Calculated properties

According to PET-OMat-S (machine-learned potential), TiCr3Al2C2 in P3m1 has a unit cell volume of 94.24 Å³ and a number of atoms in the cell of 8.